PET-MAD-S 1.6 (machine-learned potential) run on AuCu2Al (Pmmm) finished: min. optical phonon freq. at Γ (imag. as negative) = 127.8 cm⁻¹
PBEsol run on Au₂Mo₃V₃ (R32) finished: min. optical phonon freq. at Γ (imag. as negative) = 89.86 cm⁻¹
HSE06 run on GaAl2BP4 (P3m1) finished: min. optical phonon freq. at Γ (imag. as negative) = 78.97 cm⁻¹
MACE-MPA-0+D3(BJ) (machine-learned potential) run on Sn₃Hf₂S₁₀ (P3̄m1), +1.8% shear strain between [11-20] and [0001] finished: min. optical phonon freq. at Γ (imag. as negative) = 14.54 cm⁻¹
r²SCAN run on SnSi₅C₆ (P3m1) finished: min. optical phonon freq. at Γ (imag. as negative) = 97.00 cm⁻¹, mean phonon thermal conductivity κ_ph at a temperature of 300 K = 147.6 W m⁻¹ K⁻¹, lattice thermal conductivity perpendicular to the c axis at room temperature = 194.4 W m⁻¹ K⁻¹, average lattice thermal conductivity of the isotopically pure crystal at room temperature = 184.5 W m⁻¹ K⁻¹
PBEsol run on TaAl (Cmcm) finished: min. optical phonon freq. at Γ (imag. as negative) = 55.60 cm⁻¹
r²SCAN run on ZrInCsF₆ (C2) (remark: doubtful: it relaxed to a cell whose proportions differ from the given one's by over 8%) finished: min. optical phonon freq. at Γ (imag. as negative) = -41.52 cm⁻¹, orientationally averaged electronic relative permittivity ε_r,∞ = 2.275, orientationally averaged refractive index in the long-wavelength limit = 1.508
MACE-MPA-0+D3(BJ) (machine-learned potential) run on LuGeNO₂ (Imma) finished: min. optical phonon freq. at Γ (imag. as negative) = -115.0 cm⁻¹
PBEsol run on LaBa₂SbO₆ (R3̄), -1.5% biaxial strain in the (0001) plane finished: min. optical phonon freq. at Γ (imag. as negative) = -46.75 cm⁻¹, orientationally averaged electronic relative permittivity ε_r,∞ = 4.368, orientationally averaged refractive index in the long-wavelength limit = 2.090, signed birefringence (n_ε − n_ω) = -0.017
PET-OMat-S (machine-learned potential) run on Ga₇PAs₅Sb (R3m) finished: min. optical phonon freq. at Γ (imag. as negative) = 31.15 cm⁻¹, mean phonon thermal conductivity κ_ph at a temperature of 300 K = 15.08 W m⁻¹ K⁻¹, lattice thermal conductivity perpendicular to the c axis at room temperature = 17.14 W m⁻¹ K⁻¹, c-axis phonon thermal conductivity κ_ph at room temperature = 10.98 W m⁻¹ K⁻¹, average lattice thermal conductivity of the isotopically pure crystal at room temperature = 15.32 W m⁻¹ K⁻¹
PBEsol run on Ti₂BaKO₆ (Fm3̄m) finished: min. optical phonon freq. at Γ (imag. as negative) = -111.7 cm⁻¹
SevenNet-0 (machine-learned potential) run on HgMgS₂ (P3m1) finished: min. optical phonon freq. at Γ (imag. as negative) = 21.05 cm⁻¹
PBEsol run on Ba2MnTeO6 (Fm-3m), +0.75% biaxial strain in the (001) plane (remark: not the ground state) finished: min. optical phonon freq. at Γ (imag. as negative) = 97.26 cm⁻¹
PBEsol run on MgTe (R3m), at 0.5 GPa finished: min. optical phonon freq. at Γ (imag. as negative) = 32.06 cm⁻¹, mean phonon thermal conductivity κ_ph at a temperature of 300 K = 6.753 W m⁻¹ K⁻¹, lattice thermal conductivity perpendicular to the c axis at room temperature = 6.764 W m⁻¹ K⁻¹, c-axis phonon thermal conductivity κ_ph at room temperature = 6.730 W m⁻¹ K⁻¹, average lattice thermal conductivity of the isotopically pure crystal at room temperature = 6.927 W m⁻¹ K⁻¹
PBEsol run on Na4Be4AsP3 (I4mm), at 9 GPa finished: min. optical phonon freq. at Γ (imag. as negative) = 144.8 cm⁻¹, orientationally averaged electronic relative permittivity ε_r,∞ = 7.678, orientationally averaged refractive index in the long-wavelength limit = 2.771
PBEsol run on Lu₂Ge₂O₇ (Fd3̄m), on the lattice of Lu2Si2O7 finished: min. optical phonon freq. at Γ (imag. as negative) = 79.46 cm⁻¹, orientationally averaged electronic relative permittivity ε_r,∞ = 4.367, orientationally averaged refractive index in the long-wavelength limit = 2.090, signed birefringence (n_ε − n_ω) = 0.000